Li7NpSe6 [R3]
functional: DFT (r2SCAN)
electron effective mass m*: 5.20 mₑ

WC-type CrC
functional: derived from r2SCAN and from the RPA on formation and cohesion (on r2SCAN's orbitals)
ΔEf(RPA) − ΔEf(DFT): -0.115 eV atom⁻¹

Co2Al5 [P63/mmc]
functional: DFT (LDA)
density of states within about 0.4 eV of the Fermi energy: 0.283 states/eV per atom

Ta4InC2As [P-6m2]
functional: DFT (r2SCAN)
remark: metallic, and in good metals electrons carry most of the heat
Pugh's ductility index (B/G): 1.86
longitudinal sound velocity: 5.11 km/s
transverse speed of sound: 2.86 km/s
average sound velocity: 3.18 km/s
Debye temperature: 385 K
minimum lattice thermal conductivity: 0.99 W m-1 K-1

Li2TlYBr6 [R3]
functional: r2SCAN+rVV10
in-plane (ab) electron effective mass: 6.3 mₑ
electron effective mass along c: 6.2 mₑ

CuAuBi2Te6 [Cm]
functional: DFT (PBEsol)
average volume per atom: 32.4 Å3/atom

Y6CTe3S2 [C2/m]
functional: DFT (r2SCAN)
interband imaginary permittivity ε″ at 3 eV: 5.1
interband imaginary permittivity ε″ at 5 eV: 8.7

Hf2ZrFe4Si4 [Immm]
functional: DFT (r2SCAN)
occupation n_5d per Hf atom: 3.3
EF-referenced center of mass of the occupied Hf 5d partial DOS: -2.92 eV
occupation n_4d per Zr atom: 3.2
EF-referenced center of mass of the occupied Zr 4d partial DOS: -2.44 eV
occupation n_3d per Fe atom: 6.8
EF-referenced center of mass of the occupied Fe 3d partial DOS: -2.49 eV